the Bethe-Salpeter equation for an X-ray absorption spectrum (on r2SCAN's bands) gives NO2F in Cmc21 a BSE absorption cross-section at the first F K-edge peak of 3.81 Mb.